Calculated properties

Mn in Im-3m, No. 229 was studied in Meep, on r2SCAN, where its wire-grid extinction ratio at 248 nm equals 29.6 dB and its wire-grid transmittance at 248 nm equals 51 %.